DFT results

We ran DFT-HSE06 on Co₂Sr₂O₅ (space group Amm2) and found that its magnetic moment per atom is 0.11 Bohr magnetons per atom.
We ran r²SCAN+U on CoMn2ReO6 (space group P1) and found that its magnetic moment per atom is 0.20 Bohr magnetons per atom.
When Be₂NbH₉ (space group P1) is calculated with PBE0, the magnetic moment per atom is 0.00 Bohr magnetons per atom.
We ran DFT-r2SCAN on CaCuO₅P (space group C2/c) (remark: the magnetic order is undecided) and found that its magnetic moment per atom is 0.10 Bohr magnetons per atom.
We ran r²SCAN+rVV10 on Ca2H3Br (space group P-3m1) and found that its magnetic moment per atom is 0.00 Bohr magnetons per atom.
We ran DFT-r2SCAN on NiNaSe (space group P4/nmm) and found that its magnetic moment per atom is 0.33 Bohr magnetons per atom.
When Cr3Re (space group Pm-3n) is calculated with DFT-PBE, the magnetic moment per atom is 0.00 Bohr magnetons per atom.
We ran DFT-r2SCAN on Cs₂CrO₄ (caesium chromate) (space group C2/m) and found that its magnetic moment per atom is 0.00 Bohr magnetons per atom.
We ran DFT-r2SCAN on GaAu₂Pt₂Cs₃ (space group Pmmn) and found that its magnetic moment per atom is 0.00 Bohr magnetons per atom.
When TcVI₆ (space group Fdd2) is calculated with r²SCAN+rVV10, the magnetic moment per atom is 0.00 Bohr magnetons per atom.
When Ta₂BSe₂ (space group P3̄m1) is calculated with r²SCAN+rVV10, the magnetic moment per atom is 0.00 Bohr magnetons per atom.
When CuOs₂W₃Ta₄ (space group R3̄m) is calculated with DFT-PBE, the magnetic moment per atom is 0.00 Bohr magnetons per atom.
When SnCu₂Rb₂Te₄ (space group Fmm2) is calculated with DFT-HSE06, the magnetic moment per atom is 0.00 Bohr magnetons per atom.
We ran DFT-r2SCAN on Li₂Ti₂O₅ (lithium dititanate) (space group P2/m) and found that its magnetic moment per atom is 0.00 Bohr magnetons per atom.
When FeGa2Se4 (space group P-42c) is calculated with r²SCAN+rVV10, the magnetic moment per atom is 0.00 Bohr magnetons per atom.
When Sc₄Zr₃O₁₂ (scandium zirconate) (space group P1̄) is calculated with DFT-r2SCAN, the magnetic moment per atom is 0.00 Bohr magnetons per atom.